First-principles data

[r²SCAN+rVV10] BaAg2SiTeS3 (space group P1): Pugh's ductility index (B/G) = 2.37, longitudinal wave velocity = 3.42 km s⁻¹, transverse sound velocity = 1.78 km s⁻¹, mean sound velocity vm = 1.99 km s⁻¹, Debye temperature θD = 203 K, minimum lattice thermal conductivity κ_min = 0.46 W m-1 K-1
[r2SCAN] La₂MgPd₄Si₃ (space group P4̄m2) (remark: metallic, and in good metals electrons carry most of the heat): Pugh's ductility index (B/G) = 2.94, longitudinal wave velocity = 4.83 km s⁻¹, transverse sound velocity = 2.34 km s⁻¹, mean sound velocity vm = 2.63 km s⁻¹, Debye temperature θD = 294 K, minimum lattice thermal conductivity κ_min = 0.75 W m-1 K-1
[r2SCAN] L12 In₃Th (remark: metallic, and in good metals electrons carry most of the heat): Pugh's ductility index (B/G) = 2.04, longitudinal wave velocity = 3.61 km s⁻¹, transverse sound velocity = 1.97 km s⁻¹, mean sound velocity vm = 2.19 km s⁻¹, Debye temperature θD = 219 K, minimum lattice thermal conductivity κ_min = 0.47 W m-1 K-1
[r²SCAN+rVV10] C₃₂H₃₀Si₂ (space group P1̄): Pugh's ductility index (B/G) = 2.23, longitudinal wave velocity = 3.40 km s⁻¹, transverse sound velocity = 1.80 km s⁻¹, mean sound velocity vm = 2.01 km s⁻¹, Debye temperature θD = 281 K, minimum lattice thermal conductivity κ_min = 0.86 W m-1 K-1
[r²SCAN+rVV10] Ba₂HfS₃Se (space group Immm): Pugh's ductility index (B/G) = 1.97, longitudinal wave velocity = 4.41 km s⁻¹, transverse sound velocity = 2.42 km s⁻¹, mean sound velocity vm = 2.70 km s⁻¹, Debye temperature θD = 263 K, minimum lattice thermal conductivity κ_min = 0.55 W m-1 K-1
[r²SCAN+U] Sr3BiMnO6 (space group P21/c): Pugh's ductility index (B/G) = 1.66, longitudinal wave velocity = 5.06 km s⁻¹, transverse sound velocity = 2.92 km s⁻¹, mean sound velocity vm = 3.24 km s⁻¹, Debye temperature θD = 389 K, minimum lattice thermal conductivity κ_min = 0.98 W m-1 K-1
[r²SCAN+U] MoO₆SbSr (space group P3̄1c): Pugh's ductility index (B/G) = 2.39, longitudinal wave velocity = 5.44 km s⁻¹, transverse sound velocity = 2.82 km s⁻¹, mean sound velocity vm = 3.16 km s⁻¹, Debye temperature θD = 386 K, minimum lattice thermal conductivity κ_min = 1.0 W m-1 K-1
[r2SCAN] Y5ScSe6 (space group C2/m) (remark: metallic, and in good metals electrons carry most of the heat): Pugh's ductility index (B/G) = 2.28, longitudinal wave velocity = 4.83 km s⁻¹, transverse sound velocity = 2.54 km s⁻¹, mean sound velocity vm = 2.84 km s⁻¹, Debye temperature θD = 296 K, minimum lattice thermal conductivity κ_min = 0.68 W m-1 K-1
[r2SCAN] BaSr7 (space group Fm-3m) (remark: metallic, and in good metals electrons carry most of the heat): Pugh's ductility index (B/G) = 1.75, longitudinal wave velocity = 2.76 km s⁻¹, transverse sound velocity = 1.57 km s⁻¹, mean sound velocity vm = 1.74 km s⁻¹, Debye temperature θD = 134 K, minimum lattice thermal conductivity κ_min = 0.22 W m-1 K-1
[r2SCAN] AsBa₂LaO₆ (space group Fm3̄m): Pugh's ductility index (B/G) = 2.15, longitudinal wave velocity = 5.89 km s⁻¹, transverse sound velocity = 3.16 km s⁻¹, mean sound velocity vm = 3.53 km s⁻¹, Debye temperature θD = 427 K, minimum lattice thermal conductivity κ_min = 1.1 W m-1 K-1
[r2SCAN] AlCa₄Mg₃ (space group P4/mmm) (remark: metallic, and in good metals electrons carry most of the heat): Pugh's ductility index (B/G) = 1.59, longitudinal wave velocity = 5.44 km s⁻¹, transverse sound velocity = 3.18 km s⁻¹, mean sound velocity vm = 3.53 km s⁻¹, Debye temperature θD = 339 K, minimum lattice thermal conductivity κ_min = 0.68 W m-1 K-1
[r2SCAN] AgO₈W₂Y (space group C2/m): Pugh's ductility index (B/G) = 2.74, longitudinal wave velocity = 4.75 km s⁻¹, transverse sound velocity = 2.35 km s⁻¹, mean sound velocity vm = 2.64 km s⁻¹, Debye temperature θD = 337 K, minimum lattice thermal conductivity κ_min = 0.97 W m-1 K-1
[r2SCAN] Fe₂LaPSi (space group I4mm) (remark: metallic, and in good metals electrons carry most of the heat): Pugh's ductility index (B/G) = 1.38, longitudinal wave velocity = 5.48 km s⁻¹, transverse sound velocity = 3.32 km s⁻¹, mean sound velocity vm = 3.67 km s⁻¹, Debye temperature θD = 428 K, minimum lattice thermal conductivity κ_min = 1.0 W m-1 K-1
[r2SCAN] Y2TiNbSi2 (space group P-4m2) (remark: metallic, and in good metals electrons carry most of the heat): Pugh's ductility index (B/G) = 1.76, longitudinal wave velocity = 5.90 km s⁻¹, transverse sound velocity = 3.36 km s⁻¹, mean sound velocity vm = 3.73 km s⁻¹, Debye temperature θD = 405 K, minimum lattice thermal conductivity κ_min = 0.93 W m-1 K-1
[r²SCAN+rVV10] Au₂CuInTe₄ (space group I4̄2m) (remark: metallic, and in good metals electrons carry most of the heat): Pugh's ductility index (B/G) = 5.33, longitudinal wave velocity = 3.12 km s⁻¹, transverse sound velocity = 1.21 km s⁻¹, mean sound velocity vm = 1.37 km s⁻¹, Debye temperature θD = 132 K, minimum lattice thermal conductivity κ_min = 0.32 W m-1 K-1
[r2SCAN] Cu₅PdY₆ (space group Cmmm) (remark: metallic, and in good metals electrons carry most of the heat): Pugh's ductility index (B/G) = 2.18, longitudinal wave velocity = 4.45 km s⁻¹, transverse sound velocity = 2.38 km s⁻¹, mean sound velocity vm = 2.65 km s⁻¹, Debye temperature θD = 287 K, minimum lattice thermal conductivity κ_min = 0.68 W m-1 K-1
[r2SCAN] Ga₂LaNi₃ (space group P6/mmm): Pugh's ductility index (B/G) = 2.23, longitudinal wave velocity = 4.99 km s⁻¹, transverse sound velocity = 2.64 km s⁻¹, mean sound velocity vm = 2.95 km s⁻¹, Debye temperature θD = 352 K, minimum lattice thermal conductivity κ_min = 0.92 W m-1 K-1
[r²SCAN+rVV10] PbSe3 (space group P21/m): Pugh's ductility index (B/G) = 1.75, longitudinal wave velocity = 2.37 km s⁻¹, transverse sound velocity = 1.35 km s⁻¹, mean sound velocity vm = 1.50 km s⁻¹, Debye temperature θD = 144 K, minimum lattice thermal conductivity κ_min = 0.30 W m-1 K-1
[r2SCAN] Ba₆PtRh (space group R3̄): Pugh's ductility index (B/G) = 1.62, longitudinal wave velocity = 2.30 km s⁻¹, transverse sound velocity = 1.34 km s⁻¹, mean sound velocity vm = 1.49 km s⁻¹, Debye temperature θD = 122 K, minimum lattice thermal conductivity κ_min = 0.21 W m-1 K-1
[r²SCAN+rVV10] AlBiCdTe (space group R3m): Pugh's ductility index (B/G) = 2.27, longitudinal wave velocity = 3.43 km s⁻¹, transverse sound velocity = 1.80 km s⁻¹, mean sound velocity vm = 2.02 km s⁻¹, Debye temperature θD = 187 K, minimum lattice thermal conductivity κ_min = 0.38 W m-1 K-1
[r2SCAN] La6Ge3S14 (space group P3): Pugh's ductility index (B/G) = 2.06, longitudinal wave velocity = 4.83 km s⁻¹, transverse sound velocity = 2.62 km s⁻¹, mean sound velocity vm = 2.93 km s⁻¹, Debye temperature θD = 302 K, minimum lattice thermal conductivity κ_min = 0.67 W m-1 K-1
[r2SCAN] CuRh₅Sc₄ (space group P4/mmm) (remark: metallic, and in good metals electrons carry most of the heat): Pugh's ductility index (B/G) = 2.36, longitudinal wave velocity = 5.55 km s⁻¹, transverse sound velocity = 2.89 km s⁻¹, mean sound velocity vm = 3.23 km s⁻¹, Debye temperature θD = 384 K, minimum lattice thermal conductivity κ_min = 1.0 W m-1 K-1
[r2SCAN] CHfInTi (space group P3̄m1) (remark: metallic, and in good metals electrons carry most of the heat): Pugh's ductility index (B/G) = 1.34, longitudinal wave velocity = 5.51 km s⁻¹, transverse sound velocity = 3.37 km s⁻¹, mean sound velocity vm = 3.73 km s⁻¹, Debye temperature θD = 437 K, minimum lattice thermal conductivity κ_min = 1.1 W m-1 K-1
[r2SCAN] AlCaSr (space group C2/m) (remark: metallic, and in good metals electrons carry most of the heat): Pugh's ductility index (B/G) = 1.67, longitudinal wave velocity = 4.29 km s⁻¹, transverse sound velocity = 2.47 km s⁻¹, mean sound velocity vm = 2.74 km s⁻¹, Debye temperature θD = 242 K, minimum lattice thermal conductivity κ_min = 0.45 W m-1 K-1